- Rh-Pt-Ni-Ga compound RhPtNiGa (F4̄3m, No. 216), +1.5% (110) biaxial strain: r2SCAN density of states within about 0.2 eV of the Fermi level 0.814 states/eV per atom, mean Fermi velocity 2.188 10⁵ m/s, spin polarisation near the Fermi level -78.84 %, largest spin moment on one atom 0.961 μB, orbital moment of the most magnetic element 0.059 μB, energy relative to the unstrained cell 1.655 meV/atom
- Zr-Ni-Au compound ZrNi₄Au₄ (I4/mmm, No. 139): r2SCAN density of states within about 0.2 eV of the Fermi level 0.504 states/eV per atom
- NiCuAl2 (Imm2), +3% biaxial strain in the (001) plane: MS-B86bl density of states within about 0.2 eV of the Fermi level 0.391 states/eV per atom, mean Fermi velocity 6.474 10⁵ m/s
- C54 TiGe2 (Fddd): r2SCAN density of states within about 0.2 eV of the Fermi level 0.331 states/eV per atom, Drude plasma energy (mean over directions) 5.004 eV, resistivity times mean free path, ρλ (mean over directions) 14.46 10⁻¹⁶ Ω m²
- Mn-Co-Al compound MnCo₂Al₄ (R3̄m, No. 166): BLYP (remark: not the ground state) density of states within about 0.2 eV of the Fermi level 0.426 states/eV per atom, spin polarisation near the Fermi level -14.88 %, largest spin moment on one atom 2.666 μB
- scandium bismuth selenide (Sc₂BiSe) (R3̄m, No. 166), constrained to the In₂BiSe lattice: HSE06 density of states within about 0.2 eV of the Fermi level 0.520 states/eV per atom, mean Fermi velocity 4.439 10⁵ m/s
- beta1-Cu3Al (Fm-3m), -1.5% uniaxial strain along [111]: PBEsol density of states within about 0.2 eV of the Fermi level 0.264 states/eV per atom, mean Fermi velocity 11.73 10⁵ m/s, energy relative to the unstrained cell 2.531 meV/atom, uniaxial stress, positive in tension -4.713 GPa